r2SCAN-L predicts that tetragonal PtCa2SrBa (space group No. 123) has a formation energy per atom of -0.45 eV per atom.
r2SCAN+rVV10 gives rhombohedral RbIBrF (space group No. 160) a formation energy per atom of -1.49 eV per atom.